Computed values

| Crystal | Space group | Theory | Result |
|---|---|---|---|
| In<sub>4</sub>N<sub>3</sub>P | No. 215 | DFT-r2SCAN | cell volume V (8 atoms) 142.7 Å³ |
| CoLiNaS<sub>2</sub> | No. 14 | DFT-r2SCAN | volume of the conventional unit cell 357.6 Å³; number of formula units Z 4 |